Computed values

Hg0.3125Mg0.6875S0.75Se0.1875Te0.0625–Hg0.1875Cd0.8125S0.6875Se0.3125 heterointerface grown on InP(001)
functional: HSE06 with spin–orbit coupling
conduction band offset (second layer relative to the first layer): -0.528 eV
valence band offset (first layer relative to the second layer): -0.209 eV
computed E_g(first layer): 2.163 eV
computed E_g(second layer): 1.426 eV

In0.3125Ga0.6875As0.1875Sb0.8125–Al0.125Ga0.875As0.125Sb0.875 heterointerface grown on GaSb(001)
functional: HSE06 with spin–orbit coupling
conduction band offset (second layer relative to the first layer): 0.258 eV
valence band offset (first layer relative to the second layer): 0.053 eV
computed E_g(first layer): 0.292 eV
computed E_g(second layer): 0.604 eV

KNbO3/PbHfO3 on KNbO3(001)
functional: a dielectric-dependent hybrid with spin–orbit coupling
remark: this method failed a lab check: barrier for electrons
conduction band offset (second layer relative to the first layer): 0.872 eV

SiGe (Ge fraction 0.21875)–Si heterointerface grown on Si(001)
functional: HSE06 with spin–orbit coupling
conduction band offset (second layer relative to the first layer): -0.064 eV
valence band offset (first layer relative to the second layer): 0.231 eV
computed E_g(first layer): 0.956 eV
computed E_g(second layer): 1.123 eV